Simulation summary

compound & symmetry & system & method & remark & result \\
\hline
γ-MoC & P-6m2 & - & AM05 & - & density of states within about 0.2 eV of the Fermi level 0.213 states/eV per atom; mean Fermi velocity 5.668 10⁵ m/s \\
RbAuBr3 & No. 12 & - & r2SCAN+rVV10 & - & rms displacement along one axis at 298 K (Rb) 0.226 Å; rms displacement along one axis at 298 K (Au) 0.146 Å; rms displacement along one axis at 298 K (Br) 0.194 Å \\
ScAlB2N4 & No. 6 & - & M05 & - & calculated smallest direct gap 4.648 eV \\
Y3Sn4 & Cmcm & - & r2SCAN & - & nearest neighbours (Sn–Sn) 2.93 Å; nearest neighbours (Y–Sn) 3.05 Å \\
ScMoO4 & Pbcn & - & the RPA on the spins' coupling (on r2SCAN+U's orbitals) & too small to rank the orders & lead of parallel spins by the RPA -1 meV per magnetic atom \\
Ti2FeIr2CuGa2 & No. 23 & - & PBEsol & - & energy of formation -0.57 eV per atom \\
CaZn2GaSi & No. 119 & - & r2SCAN & - & permittivity at 633 nm (ε1) -3.3; permittivity at 633 nm (ε2) 30 \\
YAlO3 & Pnma & Y vacancy & r2SCAN with HSE06 band edges & - & emission width at 300 K (electron capture at charge -2) 0.73 eV \\
Sc6Fe2Rh & No. 71 & - & r2SCAN & - & states at the Fermi level 0.85 per eV per atom \\
B in place of Ge or Si at the interface of CoSi2(001) on Si0.5Ge0.5(001) & - & 1.62×10¹⁴ per cm² & r2SCAN & another sort of site lies lower; the Fermi level reaches a band edge; an idealized interface; this method failed its lab check & electron barrier 0.65 eV; hole barrier -0.05 eV \\
Ti4GeSi7 & No. 24 & dilute limit of Ru doping & r2SCAN & it replaces Ti & heat of solution at saturation 0.56 eV; change of volume -5.7 Å³ per solute atom \\
alpha-Al2O3 & - & Ge_Al-La_Al complex & HSE06 & some electrons of Ge_Al–La_Al(-3) may be the host's own & transition level above valence band (-1/-3) 7.46 eV; transition level below conduction band (-1/-3) 0.65 eV \\
RbSc2Br6 & No. 12 & - & r2SCAN+rVV10 shifted to the HSE06 gap & - & onset of direct absorption at 10 per μm 1.83 eV; efficiency of an ideal solar cell 0.5 μm thick by direct absorption 19.6 % \\
ZrCuGa5 & No. 123 & - & r2SCAN & - & interband ε2 (0.5 eV) 78; interband ε2 (0.75 eV) 59; interband ε2 (1 eV) 48; interband ε2 (1.25 eV) 35; interband ε2 (1.5 eV) 33; interband ε2 (2 eV) 27 \\
CaLa2Ga3 & P4/mmm & - & r2SCAN & - & lowest optical phonon at the zone centre (negative if imaginary) 56.72 cm⁻¹ \\
NaTiO(BO3) & No. 62 & - & r2SCAN & - & volume 10.8 Å³ per atom \\